DFT results

Crystal	Symmetry	Functional	E_VBM − E_VBM(opposite spin) [eV]	Width of the fully spin-polarized energy window above the CBM [eV]
RuSrLiF₆	P312	r2SCAN	0.41	1.56